monoclinic C₅H₃CuIN₃S in P2₁/c, monoclinic by r2SCAN+rVV10 => average partial charge on copper by Bader partitioning 0.70 e, average partial charge on carbon by Bader partitioning 0.53 e, average partial charge on nitrogen by Bader partitioning -1.33 e, average partial charge on hydrogen by Bader partitioning 0.10 e, average partial charge on sulfur by Bader partitioning 0.14 e, average partial charge on iodine by Bader partitioning 0.19 e
Pt3AgZn2 in P4/mmm by r²SCAN => single-crystal elastic constant C11 302 GPa, single-crystal elastic constant C12 103 GPa, single-crystal elastic constant C13 162 GPa, single-crystal elastic constant C33 211 GPa, single-crystal elastic constant C44 73.6 GPa, single-crystal elastic constant C66 45.5 GPa
AgGaAl4 in P21/m by r²SCAN => shortest Ga–Al bond length 2.79 angstrom, shortest Ag–Al bond length 2.81 angstrom, smallest aluminum–aluminum separation d_min 2.81 angstrom
monoclinic GaIn₃Se₄ in Cm, monoclinic, isolated sheet, 2 layers thick by PET-OMAD-S+D3(BJ) (machine-learned potential) => cleaving energy 0.51 J/m2
perovskite F₃PdRb by r²SCAN => calculated min. direct gap 2.16 eV
rhombohedral Al₇Au₃Y in R-3c, rhombohedral by r²SCAN => principal EFG component V_zz at the Y site 1.69 ×10²¹ V/m², Y quadrupolar asymmetry parameter η_Q 0.00
β-FeMoO₄ by r2SCAN+U => b-axis hole mass m_h,b 4.1 m₀, hole mass m_h at 25 degrees from [101] 12 m₀
La8MgHf4O20 in Pm by r²SCAN => E_f -3.61 eV per atom